Computed values

| Compound | Symmetry | Functional | Remark | Result |
|---|---|---|---|---|
| Fe2MgO6Y | P1, triclinic | DFT-HSE06 | - | calculated bandgap energy 1.31 eV |
| Hf2PdZn | P4/mmm | DFT-r2SCAN | - | Hf 5d contribution to N(EF) in states per eV per Hf atom 1.11; Pd 4d contribution to N(EF) in states per eV per Pd atom 0.35; Zn 3d contribution to N(EF) in states per eV per Zn atom 0.015 |
| Mg2CdSeS2 | Cmc21 | self-consistent phonons (a learned potential corrected by r2SCAN+rVV10, on DFT's structure as the potential relaxed it when warm) | - | dynamical stabilization temperature (SCPH, r2SCAN-corrected potential) 0.0 K; anharmonicity score at 300 K for classical nuclei from SCPH with an r²SCAN-corrected ML potential 0.23; lowest static phonon frequency among unit-cell-doubling modes at 300 K from SCPH using an r²SCAN-corrected interatomic potential 39 cm^-1; static ω(Γ) of the lowest optical branch at T = 300 K (SCPH, ML potential corrected to r2SCAN) 51 cm^-1; static ω of the lowest optical phonon at Γ (if polar, T = 300 K, SCPH, r²SCAN-corrected ML potential) 51 cm^-1; static ω_min in the supercell (SCPH, r2SCAN-corrected ML potential, T = 300 K) 25 cm^-1 |
| Mg2Pb3SSe4 | R3m | mTASK | - | calculated bandgap energy 1.96 eV |
| Ti4IrRh | P4/mmm | DFT-PBEsol | - | DOS near EF (about ±0.2 eV) 0.420 states/eV per atom; G_VRH 98.31 GPa; Young's modulus (Voigt–Reuss–Hill average) 250.9 GPa; c11 317.8 GPa; c12 126.2 GPa; c13 133.8 GPa |
| CoSi2(110) on a CsF(110) substrate | - | r2SCAN+rVV10 | - | shortest distance across the interface 1.89 angstrom; dipole-induced potential shift at the interface 1.92 eV |
| C3Hf2Zr2 | C2/m, monoclinic | DFT-r2SCAN | - | DOS at the Fermi level 0.30 per eV per atom |
| CaF2(111) covered by Au(111) | - | r2SCAN+rVV10 with HSE06 band edges | this method failed a lab check: a barrier's change between two metals on one substrate | Ec − EF at the interface 4.57 eV; EF − Ev at the interface 4.92 eV |